- P63mc CdS(10-10) on F-43m CdSe(100): r²SCAN+rVV10 work of separation 0.47 J/m², shortest distance across 2.58 Å, interface dipole 0.28 eV
- HfZr2Ni2Pd2P4 (Pm): r2SCAN resistivity times mean free path along worst axis 125 ×10⁻¹⁶ Ω m²
- K3USb2Se6 (C2/m): r²SCAN+rVV10 shifted to the HSE06 gap refractive index at long wavelengths 2.84, electronic permittivity 8.08, refractive index at 589 nm 2.80, birefringence at long wavelengths 0.463, birefringence at 589 nm 0.143, onset of direct absorption at 1 per μm 1.35 eV
- Tl3CO3F (P6_3/m): r2SCAN electron density of states mass 1.4 m_e, effective density of conduction states at 300 K 3.9e+19 per cm³, distance to the next conduction band 0.36 eV, hole mass 4.1 m_e, hole density of states mass 10 m_e, effective density of valence states at 300 K 8e+20 per cm³
- Ga4Pd3NiLa2 (P-4m2): r2SCAN unscreened plasma energy of free electrons 4.25 eV, least unscreened plasma energy over polarisations 2.82 eV, lowest plasmon 12.63 eV, plasmonic quality −ε1/ε2 at 633 nm 0.63, sunlight absorbed by an opaque piece 35 %, daylight through a 10 nm film 35 %
- Al0.1875Ga0.8125N–In0.375Ga0.625N heterointerface, (0001) orientation, at the in-plane lattice constant of In0.125Ga0.875N: HSE06+SOC (remark: this method failed a lab check: barrier for holes) hole barrier from the first layer into the second -0.410 eV
- MnSr3O4 (Pmn2_1): r2SCAN largest atomic moment 3.83 μB, magnetisation 0.00 T, lead of parallel spins over the best other order -136 meV per magnetic atom
- PdRhHfSc (F-43m): r2SCAN plasma frequency 5.68 eV, rms Fermi velocity 5.50 ×10⁵ m/s, resistivity times mean free path 8.78 ×10⁻¹⁶ Ω m²
- In2GaAs3 (I-4m2), at 600 K: r²SCAN+rVV10 lattice thermal conductivity (a) 7.8 W/(m K), lattice thermal conductivity (b) 7.8 W/(m K), lattice thermal conductivity (c) 5.9 W/(m K)
- TiErSi (P4/nmm), (001) face, terminated by Er over Si: r2SCAN work function 2.8 eV
- AuZnIn (F-43m): r2SCAN elastic constant (C11) 101 GPa, elastic constant (C12) 79.1 GPa, elastic constant (C44) 18.3 GPa
- In2Ga3P5 (Imm2), +1.6% biaxial strain in the (100) plane, other dimensions held: PBEsol electron effective mass 0.07 m_e
- AlZn2Cr (P4/mmm): r2SCAN interband ε2 (0.5 eV) 42, interband ε2 (0.75 eV) 42, interband ε2 (1 eV) 30, interband ε2 (1.25 eV) 27, interband ε2 (1.5 eV) 25, interband ε2 (2 eV) 21
- C9H21AuBr5P (Cc): HSE06 calculated band gap 2.7 eV
- NpTl3Br7 (Cm): r²SCAN+rVV10 formation energy -1.2 eV/atom
- NbTi5C6 (C2/m): r2SCAN volume 10 Å³/atom
- Ga3InP3As (Pm): HSE06 volume 22 Å³/atom
- Au2MgBa2 (Ibam): r2SCAN resistivity times mean free path along worst axis 52.0 ×10⁻¹⁶ Ω m²
- LaPdSn (P63/mmc): HSE06 bulk modulus 74 GPa
- GaIr2B (Cmcm): r2SCAN nearest neighbours (Ir–B) 2.18 Å, nearest neighbours (Ir–Ga) 2.68 Å
- Ru3NiSc4 (P4/mmm): r2SCAN formation energy -0.6 eV/atom
- Mg5ZnIn4 (P4/mmm): r2SCAN interband ε2 (0.5 eV) 53, interband ε2 (0.75 eV) 18, interband ε2 (1 eV) 13, interband ε2 (1.25 eV) 42, interband ε2 (1.5 eV) 21, interband ε2 (2 eV) 26
- NpPaK2O6 (Fm-3m): r2SCAN nearest neighbours (Np–O) 2.14 Å, nearest neighbours (Pa–O) 2.17 Å, nearest neighbours (K–O) 3.05 Å
- Y5BTe2 (Pbam): r²SCAN+rVV10 site moments (B) -0.04 μB